When La2Sc3N5 (Immm) is calculated with DFT (PBEsol), the unit cell volume (Z = 2) is 273.1 Å³.

We ran r2SCAN meta-GGA on CrRh4Pt (Pmmm) and found that its unit cell volume is 83.28 Å³ and its number of atoms in the cell is 6.

We ran HSE06+D3 on C4H6N2Se3 (P21/c) and found that its unit cell volume (Z = 8) is 1667 Å³.

We ran r2SCAN meta-GGA on LiLaCdSb2 (Pmmm) and found that its cell volume (5 atoms) is 131.6 Å³.

We ran DFT (PBEsol) on Nb3Au2 (I4/mmm) and found that its conventional cell volume is 172.5 Å³ and its number of formula units Z is 2.

We ran DFT (PBEsol) on Ca2Pt2Al (Immm) and found that its cell volume V (10 atoms) is 208.7 Å³ and its volume per atom is 20.87 Å³.

We ran r2SCAN meta-GGA on BaMg3Al2 (C2/m) and found that its unit cell volume is 650.2 Å³ and its number of formula units Z is 4.

When LaBiAl2O6 (P4/mmm) is calculated with r2SCAN meta-GGA, the conventional cell volume is 107.2 Å³ and the number of formula units Z is 1.

When Ra2CdO2Cl2 (C2/m) is calculated with r2SCAN+rVV10, the cell volume V is 353.5 Å³, the number of formula units Z is 2 and the volume per atom is 25.25 Å³.

We ran r2SCAN meta-GGA on Ba4Co2Fe2O11 (R-3m) and found that its unit cell volume (hexagonal axes) is 811.1 Å³ and its number of formula units Z is 3.

When Zr3MoN6 (Cmc21) is calculated with PET-OMat-S (machine-learned potential), the cell volume V is 502.1 Å³, the number of formula units Z is 4 and the volume per atom is 12.55 Å³.

We ran r2SCAN meta-GGA on CdMg2Zn2S2Te3 (Cm) and found that its cell volume V is 550.3 Å³ and its number of formula units Z is 2.